Computed values

maldonite (BiAu2), electrons / r2SCAN + SOC (remark: The undoped crystal's own electrons and holes change the coefficient by 10 μV/K or more up to 10²¹ per cm³ at 300 K, up to 10²¹ at 600 K and up to 10²¹ at 900 K, and the second set's often at heavier doping and lower temperature too. Those values hang on the overlap, and on giving electrons and holes the same relaxation time. r2SCAN can close a real gap) / thermopower S with 1e+18 carriers/cm³ at 600 K: -1 μV/K / thermopower S with 1e+19 carriers/cm³ at 600 K: -1 μV/K / thermopower S with 1e+20 carriers/cm³ at 600 K: -1 μV/K / thermopower S with 1e+21 carriers/cm³ at 600 K: -4 μV/K
Ba2As6O11 (space group P1, no. 1), electrons / HSE06 + SOC / thermopower S with 1e+18 carriers/cm³ at 600 K: -731 μV/K / thermopower S with 1e+19 carriers/cm³ at 600 K: -533 μV/K / thermopower S with 1e+20 carriers/cm³ at 600 K: -334 μV/K / thermopower S with 1e+21 carriers/cm³ at 600 K: -130 μV/K
TlIO3 (space group R3m, no. 160), electrons / r2SCAN + SOC / thermopower S with 1e+18 carriers/cm³ at 600 K: -504 μV/K / thermopower S with 1e+19 carriers/cm³ at 600 K: -308 μV/K / thermopower S with 1e+20 carriers/cm³ at 600 K: -133 μV/K
Pd3V2S8 (space group P-3m1), holes / HSE06 + SOC / thermopower S with 1e+18 carriers/cm³ at 600 K: 719 μV/K / thermopower S with 1e+19 carriers/cm³ at 600 K: 520 μV/K / thermopower S with 1e+20 carriers/cm³ at 600 K: 324 μV/K / thermopower S with 1e+21 carriers/cm³ at 600 K: 140 μV/K
orthorhombic K3SbS4, holes / HSE06 + SOC / thermopower S with 1e+18 carriers/cm³ at 600 K: 726 μV/K / thermopower S with 1e+19 carriers/cm³ at 600 K: 528 μV/K / thermopower S with 1e+20 carriers/cm³ at 600 K: 332 μV/K / thermopower S with 1e+21 carriers/cm³ at 600 K: 151 μV/K
Hg2CdTe3 (space group Cc), electrons / r2SCAN + SOC (remark: The undoped crystal's own electrons and holes change the coefficient by 10 μV/K or more up to 10¹⁸ per cm³ at 300 K, up to 10¹⁸ at 600 K and up to 10¹⁹ at 900 K, and the second set's often at heavier doping and lower temperature too. Those values hang on the gap, and on giving electrons and holes the same relaxation time. r2SCAN can close a real gap. HSE06 gives these bands a gap of 0.18 eV) / thermopower S with 1e+18 carriers/cm³ at 600 K: -74 μV/K / thermopower S with 1e+19 carriers/cm³ at 600 K: -78 μV/K
Sb3AsTe6 (space group P21/m, no. 11), holes / r2SCAN + SOC (remark: The undoped crystal's own electrons and holes change the coefficient by 10 μV/K or more up to 10¹⁹ per cm³ at 300 K, up to 10²⁰ at 600 K and up to 10²⁰ at 900 K, and the second set's often at heavier doping and lower temperature too. Those values, of which some even have their sign reversed, hang on the gap, and on giving electrons and holes the same relaxation time. r2SCAN usually makes a gap too narrow. HSE06 gives these bands a gap of 0.28 eV) / thermopower S with 1e+18 carriers/cm³ at 600 K: -101 μV/K / thermopower S with 1e+19 carriers/cm³ at 600 K: -63 μV/K / thermopower S with 1e+20 carriers/cm³ at 600 K: 173 μV/K / thermopower S with 1e+21 carriers/cm³ at 600 K: 71 μV/K
ordered MgTe0.75S0.25 (space group Pmn21, no. 31), electrons / r2SCAN + SOC / thermopower S with 1e+18 carriers/cm³ at 600 K: -395 μV/K / thermopower S with 1e+19 carriers/cm³ at 600 K: -207 μV/K / thermopower S with 1e+20 carriers/cm³ at 600 K: -82 μV/K
Zn2GeSiP4 (space group I-4, no. 82), holes / HSE06 + SOC / thermopower S with 1e+18 carriers/cm³ at 600 K: 628 μV/K / thermopower S with 1e+19 carriers/cm³ at 600 K: 431 μV/K / thermopower S with 1e+20 carriers/cm³ at 600 K: 244 μV/K / thermopower S with 1e+21 carriers/cm³ at 600 K: 90 μV/K
Cs2SiSe4 (space group C2/m, no. 12), electrons / r2SCAN + SOC / thermopower S with 1e+18 carriers/cm³ at 600 K: -672 μV/K / thermopower S with 1e+19 carriers/cm³ at 600 K: -473 μV/K / thermopower S with 1e+20 carriers/cm³ at 600 K: -276 μV/K / thermopower S with 1e+21 carriers/cm³ at 600 K: -80 μV/K
CaRhIn4 (space group Pmma), holes / HSE06 + SOC / thermopower S with 1e+18 carriers/cm³ at 600 K: 1 μV/K / thermopower S with 1e+19 carriers/cm³ at 600 K: 1 μV/K / thermopower S with 1e+20 carriers/cm³ at 600 K: 1 μV/K / thermopower S with 1e+21 carriers/cm³ at 600 K: -1 μV/K
TiHf2Sr3O9 (space group P-3m1, no. 164), electrons / r2SCAN + SOC / thermopower S with 1e+18 carriers/cm³ at 600 K: -709 μV/K / thermopower S with 1e+19 carriers/cm³ at 600 K: -511 μV/K / thermopower S with 1e+20 carriers/cm³ at 600 K: -317 μV/K / thermopower S with 1e+21 carriers/cm³ at 600 K: -146 μV/K
In4CdAs4S (space group R3m, no. 160), electrons / HSE06 + SOC / thermopower S with 1e+18 carriers/cm³ at 600 K: -207 μV/K / thermopower S with 1e+19 carriers/cm³ at 600 K: -79 μV/K
PtGeS3 (space group C2/m, no. 12), holes / HSE06 + SOC / thermopower S with 1e+18 carriers/cm³ at 600 K: 598 μV/K / thermopower S with 1e+19 carriers/cm³ at 600 K: 401 μV/K / thermopower S with 1e+20 carriers/cm³ at 600 K: 209 μV/K / thermopower S with 1e+21 carriers/cm³ at 600 K: 69 μV/K
half-Heusler SnIrNb, electrons / HSE06 + SOC / thermopower S with 1e+18 carriers/cm³ at 600 K: -532 μV/K / thermopower S with 1e+19 carriers/cm³ at 600 K: -336 μV/K / thermopower S with 1e+20 carriers/cm³ at 600 K: -157 μV/K / thermopower S with 1e+21 carriers/cm³ at 600 K: -59 μV/K
MgAl4O7 (space group C2/c), holes / r2SCAN + SOC / thermopower S with 1e+18 carriers/cm³ at 600 K: 791 μV/K / thermopower S with 1e+19 carriers/cm³ at 600 K: 593 μV/K / thermopower S with 1e+20 carriers/cm³ at 600 K: 396 μV/K / thermopower S with 1e+21 carriers/cm³ at 600 K: 208 μV/K
ordered AlAs0.5P0.5 (space group I-42d, no. 122), holes / HSE06 + SOC / thermopower S with 1e+18 carriers/cm³ at 600 K: 647 μV/K / thermopower S with 1e+19 carriers/cm³ at 600 K: 450 μV/K / thermopower S with 1e+20 carriers/cm³ at 600 K: 260 μV/K / thermopower S with 1e+21 carriers/cm³ at 600 K: 109 μV/K
Sr(OH)2 (space group Pnma), electrons / HSE06 + SOC / thermopower S with 1e+18 carriers/cm³ at 600 K: -485 μV/K / thermopower S with 1e+19 carriers/cm³ at 600 K: -290 μV/K / thermopower S with 1e+20 carriers/cm³ at 600 K: -118 μV/K
C8H4K2O4 (space group P21/c, no. 14), holes / r2SCAN + SOC (remark: The holes are so heavy that they may hop rather than move in bands, which the calculation assumes) / thermopower S with 1e+18 carriers/cm³ at 600 K: 794 μV/K / thermopower S with 1e+19 carriers/cm³ at 600 K: 596 μV/K / thermopower S with 1e+20 carriers/cm³ at 600 K: 398 μV/K / thermopower S with 1e+21 carriers/cm³ at 600 K: 200 μV/K
ZnY2Se4 spinel, electrons / HSE06 + SOC / thermopower S with 1e+18 carriers/cm³ at 600 K: -390 μV/K / thermopower S with 1e+19 carriers/cm³ at 600 K: -202 μV/K / thermopower S with 1e+20 carriers/cm³ at 600 K: -68 μV/K
Ba2SrUO6 (space group P21/c), holes / r2SCAN + SOC / thermopower S with 1e+18 carriers/cm³ at 600 K: 807 μV/K / thermopower S with 1e+19 carriers/cm³ at 600 K: 608 μV/K / thermopower S with 1e+20 carriers/cm³ at 600 K: 410 μV/K / thermopower S with 1e+21 carriers/cm³ at 600 K: 215 μV/K
Al2CaGe2 (space group P-3m1, no. 164), electrons / r2SCAN + SOC (remark: The undoped crystal's own electrons and holes change the coefficient by 10 μV/K or more up to 10²⁰ per cm³ at 300 K, up to 10²⁰ at 600 K and up to 10²⁰ at 900 K, and the second set's often at heavier doping and lower temperature too. Those values hang on the overlap, and on giving electrons and holes the same relaxation time. r2SCAN can close a real gap. HSE06 gives these bands no gap) / thermopower S with 1e+18 carriers/cm³ at 600 K: -65 μV/K / thermopower S with 1e+19 carriers/cm³ at 600 K: -67 μV/K / thermopower S with 1e+20 carriers/cm³ at 600 K: -84 μV/K / thermopower S with 1e+21 carriers/cm³ at 600 K: -57 μV/K
Li3NbO4 (space group P2/c), holes / HSE06 + SOC / thermopower S with 1e+18 carriers/cm³ at 600 K: 805 μV/K / thermopower S with 1e+19 carriers/cm³ at 600 K: 607 μV/K / thermopower S with 1e+20 carriers/cm³ at 600 K: 409 μV/K / thermopower S with 1e+21 carriers/cm³ at 600 K: 218 μV/K
AgNO3 (space group R3c, no. 161), electrons / r2SCAN + SOC / thermopower S with 1e+18 carriers/cm³ at 600 K: -671 μV/K / thermopower S with 1e+19 carriers/cm³ at 600 K: -473 μV/K / thermopower S with 1e+20 carriers/cm³ at 600 K: -278 μV/K / thermopower S with 1e+21 carriers/cm³ at 600 K: -107 μV/K
BaAg2GeS4 (space group I-42m), holes / HSE06 + SOC / thermopower S with 1e+18 carriers/cm³ at 600 K: 511 μV/K / thermopower S with 1e+19 carriers/cm³ at 600 K: 315 μV/K / thermopower S with 1e+20 carriers/cm³ at 600 K: 140 μV/K / thermopower S with 1e+21 carriers/cm³ at 600 K: 69 μV/K
Co5Ta4As5 (space group I-4, no. 82), electrons / r2SCAN + SOC (remark: The undoped crystal's own electrons and holes change the coefficient by 10 μV/K or more up to 10¹⁸ per cm³ at 900 K, and the second set's often at heavier doping and lower temperature too. Those values hang on the gap, and on giving electrons and holes the same relaxation time. r2SCAN usually makes a gap too narrow. HSE06 gives these bands a gap of 1.81 eV) / thermopower S with 1e+18 carriers/cm³ at 600 K: -780 μV/K / thermopower S with 1e+19 carriers/cm³ at 600 K: -582 μV/K / thermopower S with 1e+20 carriers/cm³ at 600 K: -384 μV/K / thermopower S with 1e+21 carriers/cm³ at 600 K: -190 μV/K
Y2Ti2O7 (space group C2/m), electrons / r2SCAN + SOC (remark: The electrons are so heavy that they may hop rather than move in bands, which the calculation assumes) / thermopower S with 1e+18 carriers/cm³ at 600 K: -864 μV/K / thermopower S with 1e+19 carriers/cm³ at 600 K: -666 μV/K / thermopower S with 1e+20 carriers/cm³ at 600 K: -467 μV/K / thermopower S with 1e+21 carriers/cm³ at 600 K: -268 μV/K
As2Se3 (space group P-3m1), holes / HSE06 + SOC / thermopower S with 1e+18 carriers/cm³ at 600 K: 677 μV/K / thermopower S with 1e+19 carriers/cm³ at 600 K: 481 μV/K / thermopower S with 1e+20 carriers/cm³ at 600 K: 286 μV/K / thermopower S with 1e+21 carriers/cm³ at 600 K: 116 μV/K
Ag2GaAlTe4 (space group I-4), electrons / HSE06 + SOC / thermopower S with 1e+18 carriers/cm³ at 600 K: -354 μV/K / thermopower S with 1e+19 carriers/cm³ at 600 K: -189 μV/K / thermopower S with 1e+20 carriers/cm³ at 600 K: -112 μV/K
ordered inverse spinel TiZn2O4, holes / HSE06 + SOC / thermopower S with 1e+18 carriers/cm³ at 600 K: 789 μV/K / thermopower S with 1e+19 carriers/cm³ at 600 K: 591 μV/K / thermopower S with 1e+20 carriers/cm³ at 600 K: 393 μV/K / thermopower S with 1e+21 carriers/cm³ at 600 K: 198 μV/K
FeNbSb (space group F-43m, no. 216), holes / HSE06 + SOC / thermopower S with 1e+18 carriers/cm³ at 600 K: 750 μV/K / thermopower S with 1e+19 carriers/cm³ at 600 K: 552 μV/K / thermopower S with 1e+20 carriers/cm³ at 600 K: 355 μV/K / thermopower S with 1e+21 carriers/cm³ at 600 K: 170 μV/K
MgTe2O5 (space group Pbcn, no. 60), electrons / r2SCAN + SOC / thermopower S with 1e+18 carriers/cm³ at 600 K: -655 μV/K / thermopower S with 1e+19 carriers/cm³ at 600 K: -458 μV/K / thermopower S with 1e+20 carriers/cm³ at 600 K: -266 μV/K / thermopower S with 1e+21 carriers/cm³ at 600 K: -103 μV/K